Calculated properties

| compound | space group | system | method | n-type Seebeck coefficient S (10¹⁹ cm⁻³, 600 K, CRTA) [μV/K] | conductivity mass of electrons (n = 10¹⁹ cm⁻³, T = 600 K) [m_0] | Fermi surface complexity factor at an electron concentration of 10¹⁹ cm⁻³ and 600 K | doping-optimized n-type power factor at 600 K for a 10 fs scattering time [μW/(cm K²)] | doping-optimised n-type power factor along the most favourable axis at 600 K for a 10 fs scattering time [μW/(cm K²)] | best-to-worst-axis S²σ ratio at 600 K, at the electron concentration that maximises the best-axis S²σ |
|---|---|---|---|---|---|---|---|---|---|
| rhombohedral Ca2AsI | R-3m | temperature: 600, bands: hse06, doping: 19 | Boltzmann transport at a constant relaxation time (r2SCAN's bands fitted to HSE06's, with spin-orbit coupling) | -393 | 0.45 | 3.6 | 28.1 | 29.0 | 1.1 |